## Cu1 Pt1 Si2 Y1 [I-4m2]
DFT-r2SCAN results
permittivity at 633 nm (ε1): -0.57
permittivity at 633 nm (ε2): 13

## Ag1 As1 Cu1 O4 [I-4]
r2SCAN shifted to the HSE06 gap results
onset of direct absorption at 1 per μm: 2.96 eV
theoretical onset above band gap: 0.17 eV
onset of direct absorption at 10 per μm: 2.97 eV
direct absorption at 589 nm: 0.00 per μm
efficiency of an ideal solar cell 0.5 μm thick by direct absorption: 4.7 %

## Ag2Sn2Bi [P4/mbm]
DFT-r2SCAN results
plasma frequency: 5.72 eV
rms Fermi velocity: 7.88 ×10⁵ m/s
resistivity times mean free path: 13.0 ×10⁻¹⁶ Ω m²
lowest plasma frequency: 5.51 eV
highest plasma frequency: 6.13 eV
resistivity times mean free path along best axis: 11.6 ×10⁻¹⁶ Ω m²

## Cl6 Hg2 Sr1 [C2/m]
DFT-HSE06 results
theoretical least direct gap: 3.52 eV
theoretical band gap with spin-orbit coupling: 3.42 eV
theoretical least direct gap with spin-orbit coupling: 3.51 eV